According to DFT-r2SCAN, the (10-12) surface of CaCuSb in P63/mmc (ending in CuSb over 2 Ca) has a direction-averaged surface stress (tensile positive) of 0.9 N/m. According to DFT-r2SCAN, the (110) surface of Ag2PdSnF8 in P-1 (ending in F over F and F) has a direction-averaged surface stress (tensile positive) of 0.5 N/m. According to r2SCAN+rVV10, the (001) surface of Ba4Pt in P2/m (ending in Ba over Ba and Pt) has a direction-averaged surface stress (tensile positive) of -0.2 N/m. At the DFT-r2SCAN level, the (010) surface of FeB2 in Pnma (ending in B over Fe) shows a direction-averaged surface stress (tensile positive) of -0.9 N/m. At the DFT-r2SCAN level, BaSr2Ca (100) in Fm-3m, No. 225 (terminated by a half layer of Sr, with BaCa beneath) shows a direction-averaged surface stress (tensile positive) of 0.3 N/m. At the r2SCAN+rVV10 level, the (011) surface of Rb2AgNbS4 in Fddd (ending in Rb over S) shows a direction-averaged surface stress (tensile positive) of 0.1 N/m. At the DFT-r2SCAN level, ZrNi2Si2 (103) in I4/mmm, No. 139 (Ni-terminated, with Si beneath) shows a direction-averaged surface stress (tensile positive) of 1.5 N/m. At the DFT-r2SCAN level, the (20-1) surface of Pd2RhTe4 in C2/m (ending in Te over Pd) shows a direction-averaged surface stress (tensile positive) of 1.4 N/m. According to DFT-r2SCAN, Co2TiSi (111) in Fm-3m, No. 225 (terminated by a half layer of Ti, with Co beneath) has a direction-averaged surface stress (tensile positive) of 3.1 N/m. According to DFT-r2SCAN, NiTi3S6 (10-10) in R-3, No. 148 (NiTi3S6-terminated, with NiTi3S6 beneath) has a direction-averaged surface stress (tensile positive) of -0.2 N/m. According to DFT-r2SCAN, La2AuSn2 (20-1) in C2/m, No. 12 (La-terminated, with LaSn beneath) has a direction-averaged surface stress (tensile positive) of 0.5 N/m. According to DFT-r2SCAN, SrIrO4 (102) in Pbcm, No. 57 (O-terminated, with O and O beneath) has a direction-averaged surface stress (tensile positive) of 1.6 N/m.